- PtPd2 intermetallic (Fmmm): SevenNet-l3i5 (machine-learned potential) cell volume V (12 atoms) 185.8 Å³
- C8H12Br2O4 (P21/c): r²SCAN+rVV10 unit-cell volume (Z = 2) 540.3 Å³
- Sc2BC2 (I4/mmm): PET-OMAD-S (machine-learned potential) unit cell volume (Z = 2) 115.2 Å³, volume per atom 11.52 Å³
- body-centered cubic Ag3PO4: HSE06 cell volume 222.4 Å³, number of formula units Z 2
- D023 MnPd3 (I4/mmm): r2SCAN (remark: not the ground state) unit-cell volume (16 atoms) 238.7 Å³, volume per atom 14.92 Å³
- gallium aluminum antimonide Ga3AlSb4 (Amm2): SevenNet-l3i5 (machine-learned potential) volume of the conventional unit cell (16 atoms) 475.4 Å³
- YIrNiP2 (I-4m2): PBEsol unit-cell volume 146.6 Å³, number of formula units Z 2
- LiPd2Si (Fm-3m): rSCAN unit cell volume 207.7 Å³, number of atoms in the cell 16
- hexagonal diamond Si (P63/mmc): PBEsol unit-cell volume 80.13 Å³, number of atoms in the cell 4, volume per atom 20.03 Å³
- Cu2ZnB2Se5 (C2): HSE06 volume of the conventional unit cell 362.8 Å³, number of formula units Z 2
- Ca2MoSeO8 (I-4): PBEsol cell volume (Z = 2) 299.7 Å³
- wurtzite ZnO (P63mc): r²SCAN+rVV10 conventional cell volume 46.80 Å³, number of atoms in the cell 4
- barium rhodium hydride BaRhH3 (Pm-3m): PBEsol conventional cell volume 57.70 Å³, number of atoms in the cell 5
- Ru2Ag intermetallic (R32): PET-OMat-S (machine-learned potential) unit cell volume (hexagonal axes) 271.1 Å³, number of formula units Z 6
- ThSCl (Pmmn): r2SCAN cell volume 177.7 Å³, number of formula units Z 2
- Ta2WCN2 (P-6m2): PBE unit cell volume 64.89 Å³, number of formula units Z 1, volume per atom 10.82 Å³